DFT results

r2SCAN predicts that Cu2IrO5 (C2/c) has a root-mean-square displacement of oxygen atoms along a at 298 K of 0.085 Å, an RMS atomic displacement (O, b axis, 298 K) of 0.079 Å and an rms thermal displacement of O atoms parallel to c at 298 K of 0.082 Å.
PET-OMat-S (machine-learned potential) predicts that Sr2RhCoSi2 (P-4m2) has a mean atomic volume of 24 Å³/atom.
r²SCAN with HSE06 band edges predicts that fluorine at the sulfur position in ordered Hg0.5Zn0.5S (Cm) (Wyck. 2a, frac. coords. 0.67 0 0.52) has a trap level Et − Ev (+1/-1) of 1.29 eV and a trap depth Ec − Et (+1/-1) of 0.23 eV.
MACE-MPA-0+D3(BJ) (machine-learned potential) gives CuAgAl2C2O2Cl8 (P1) a K0 of 8 GPa.
r2SCAN predicts that NbNiCu (P6/mmm) has a CIELAB lightness L* of 82, a redness (a*) of -1, a b* of -5 and a CIELAB chroma of 5.
HSE06 predicts that a neutral V-on-Zr antisite in a sheet of Zr2VSe6 (36-atom cell) (remark: doubtful: the cells may be in different spin or electronic states, so their differences needn't come from the stated change) has a vacuum work function of 6.2 eV.
HSE06 predicts that Ca4PdN2 (Cmcm) has a calculated band gap of 0.8 eV.
r²SCAN+rVV10 with HSE06 band edges predicts that cubic Cu(110)/rhombohedral KHoS2(10-14), lattice match 2 (remark: this method failed a lab check: a barrier's change between two metals on one substrate; 4f levels left out) has an n-type barrier height of 0.683 eV and a p-type barrier height of 2.50 eV.